NiGa2Al6 in Immm, no. 71 was studied in DFT-r2SCAN, where its ε″ (interband, 0.5 eV) equals 40, its ε″ (interband, 0.75 eV) equals 23, its ε″ (interband, 1 eV) equals 13, its ε″ (interband, 1.25 eV) equals 20, its ε″ (interband, 1.5 eV) equals 14 and its ε″ (interband, 2 eV) equals 24.
ScMgZn2 in Cmcm, no. 63 was studied in DFT-r2SCAN, where its ε″ (interband, 3 eV) equals 12 and its ε″ (interband, 5 eV) equals 7.8.
Within DFT-r2SCAN, MnFeB2 in Pmn21, no. 31 is found to have an ε″ (interband, 3 eV) of 13 and an ε″ (interband, 5 eV) of 9.8.
InSnSbSe in R3m was studied in r2SCAN+rVV10, where its ε″ (interband, 3 eV) equals 14 and its ε″ (interband, 5 eV) equals 9.1.
Ba2IrPd3Sb4 in P-4m2, no. 115 was studied in DFT-r2SCAN, where its ε″ (interband, 3 eV) equals 7.7 and its ε″ (interband, 5 eV) equals 7.7.
Within DFT-r2SCAN, Y5Cu4Ag in P4/mmm, no. 123 is found to have an ε″ (interband, 3 eV) of 6.1 and an ε″ (interband, 5 eV) of 7.9.
CaY2AlN in P4/mmm, no. 123 was studied in DFT-r2SCAN, where its ε″ (interband, 0.5 eV) equals 26, its ε″ (interband, 0.75 eV) equals 16, its ε″ (interband, 1 eV) equals 14, its ε″ (interband, 1.25 eV) equals 11, its ε″ (interband, 1.5 eV) equals 12 and its ε″ (interband, 2 eV) equals 16.
MgAg12In3 in P4/mmm, no. 123 was studied in DFT-r2SCAN, where its ε″ (interband, 3 eV) equals 6.4 and its ε″ (interband, 5 eV) equals 3.3.
Within r2SCAN+rVV10, Y3Zr2N4 in P-3m1, no. 164 is found to have an ε″ (interband, 3 eV) of 2.7 and an ε″ (interband, 5 eV) of 4.1.
Within DFT-r2SCAN, Ti5MnFe4 in P4/mmm is found to have an ε″ (interband, 0.5 eV) of 24, an ε″ (interband, 0.75 eV) of 13, an ε″ (interband, 1 eV) of 19, an ε″ (interband, 1.25 eV) of 23, an ε″ (interband, 1.5 eV) of 24 and an ε″ (interband, 2 eV) of 35.
Within DFT-r2SCAN, NbPd9Sb2 in P4/mmm, no. 123 is found to have an ε″ (interband, 3 eV) of 17 and an ε″ (interband, 5 eV) of 7.1.
Tm3Pd4Ge4 in Immm, no. 71 was studied in DFT-r2SCAN, where its ε″ (interband, 3 eV) equals 16 and its ε″ (interband, 5 eV) equals 7.5.
Cu3GeS4 in Pmn21, no. 31 was studied in DFT-r2SCAN, where its ε″ (interband, 3 eV) equals 3.4 and its ε″ (interband, 5 eV) equals 7.1.
RuCuSn4 in I4/mcm was studied in DFT-r2SCAN, where its ε″ (interband, 0.5 eV) equals 36, its ε″ (interband, 0.75 eV) equals 20, its ε″ (interband, 1 eV) equals 20, its ε″ (interband, 1.25 eV) equals 23, its ε″ (interband, 1.5 eV) equals 23 and its ε″ (interband, 2 eV) equals 27.
Within DFT-r2SCAN, CaHfTaIr2 in I-4m2, no. 119 is found to have an ε″ (interband, 3 eV) of 11 and an ε″ (interband, 5 eV) of 11.
Within DFT-r2SCAN, Y5Sc4 in P63/mcm, no. 193 is found to have an ε″ (interband, 0.5 eV) of 61, an ε″ (interband, 0.75 eV) of 37, an ε″ (interband, 1 eV) of 26, an ε″ (interband, 1.25 eV) of 21, an ε″ (interband, 1.5 eV) of 21 and an ε″ (interband, 2 eV) of 21.
Within DFT-r2SCAN, ordered Ta0.5Nb0.5Au2 in Cmmm, no. 65 is found to have an ε″ (interband, 0.5 eV) of 65, an ε″ (interband, 0.75 eV) of 48, an ε″ (interband, 1 eV) of 28, an ε″ (interband, 1.25 eV) of 20, an ε″ (interband, 1.5 eV) of 16 and an ε″ (interband, 2 eV) of 9.5.
Zr5Sb3S in P63/mcm, no. 193 was studied in DFT-r2SCAN, where its ε″ (interband, 0.5 eV) equals 59, its ε″ (interband, 0.75 eV) equals 40, its ε″ (interband, 1 eV) equals 36, its ε″ (interband, 1.25 eV) equals 37, its ε″ (interband, 1.5 eV) equals 33 and its ε″ (interband, 2 eV) equals 17.
Within DFT-r2SCAN, Sc2BiS in R3m, no. 160 is found to have an ε″ (interband, 3 eV) of 11 and an ε″ (interband, 5 eV) of 6.9.
Within DFT-r2SCAN, MgIn12Bi3 in P4/mmm, no. 123 is found to have an ε″ (interband, 3 eV) of 8.8 and an ε″ (interband, 5 eV) of 1.5.
Y3Au2In3 in P-62m, no. 189 was studied in DFT-r2SCAN, where its ε″ (interband, 0.5 eV) equals 51, its ε″ (interband, 0.75 eV) equals 38, its ε″ (interband, 1 eV) equals 39, its ε″ (interband, 1.25 eV) equals 40, its ε″ (interband, 1.5 eV) equals 33 and its ε″ (interband, 2 eV) equals 14.
Sc5Rh6Sn in Immm was studied in DFT-r2SCAN, where its ε″ (interband, 0.5 eV) equals 76, its ε″ (interband, 0.75 eV) equals 56, its ε″ (interband, 1 eV) equals 41, its ε″ (interband, 1.25 eV) equals 31, its ε″ (interband, 1.5 eV) equals 21 and its ε″ (interband, 2 eV) equals 12.
Zr3NbBi in C2/m was studied in DFT-r2SCAN, where its ε″ (interband, 3 eV) equals 18 and its ε″ (interband, 5 eV) equals 11.
ScZr5Ru6 in Cmmm, no. 65 was studied in DFT-r2SCAN, where its ε″ (interband, 0.5 eV) equals 17, its ε″ (interband, 0.75 eV) equals 23, its ε″ (interband, 1 eV) equals 21, its ε″ (interband, 1.25 eV) equals 23, its ε″ (interband, 1.5 eV) equals 26 and its ε″ (interband, 2 eV) equals 23.
Within DFT-r2SCAN, PrMo2Si2C in P4/mmm is found to have an ε″ (interband, 3 eV) of 17 and an ε″ (interband, 5 eV) of 9.5.
Within r2SCAN+U, CuPtO2 in Pmmm, no. 47 is found to have an ε″ (interband, 0.5 eV) of 13, an ε″ (interband, 0.75 eV) of 6.2, an ε″ (interband, 1 eV) of 2.7, an ε″ (interband, 1.25 eV) of 9.0, an ε″ (interband, 1.5 eV) of 4.4 and an ε″ (interband, 2 eV) of 6.0.
La6Ge2AsS3 in C2/m, no. 12 was studied in r2SCAN+rVV10, where its ε″ (interband, 0.5 eV) equals 2.3, its ε″ (interband, 0.75 eV) equals 5.4, its ε″ (interband, 1 eV) equals 9.0, its ε″ (interband, 1.25 eV) equals 9.9, its ε″ (interband, 1.5 eV) equals 9.4 and its ε″ (interband, 2 eV) equals 6.5.
Within DFT-r2SCAN, ScAgAu2Zn2 in P-3m1, no. 164 is found to have an ε″ (interband, 3 eV) of 8.3 and an ε″ (interband, 5 eV) of 6.0.
Y3Pt2Zn4 in C2/m, no. 12 was studied in DFT-r2SCAN, where its ε″ (interband, 3 eV) equals 6.5 and its ε″ (interband, 5 eV) equals 6.1.
Within DFT-r2SCAN, ZnGa3Al2 in P-1, no. 2 is found to have an ε″ (interband, 0.5 eV) of 153, an ε″ (interband, 0.75 eV) of 120, an ε″ (interband, 1 eV) of 70, an ε″ (interband, 1.25 eV) of 45, an ε″ (interband, 1.5 eV) of 35 and an ε″ (interband, 2 eV) of 34.
Within DFT-r2SCAN, ZrRuSn in P-62m, no. 189 is found to have an ε″ (interband, 3 eV) of 22 and an ε″ (interband, 5 eV) of 11.
Ba2PtIn3 in Cm, no. 8 was studied in DFT-r2SCAN, where its ε″ (interband, 3 eV) equals 14 and its ε″ (interband, 5 eV) equals 4.8.